First-principles data

Rb2Pt3Se4 in Fmmm by r2SCAN+rVV10 → hot-electron scattering time for polar LO-phonon emission 14.5 fs, rate of energy dissipation of a hot electron by POP scattering 0.331 eV/ps, eff. mass of a hot conduction-band electron 0.795 m_e, polar LO-phonon emission time τ_em of hot holes 14.1 fs, Fröhlich cooling rate of a hot hole 0.336 eV/ps, hot-hole effective mass 0.893 m_e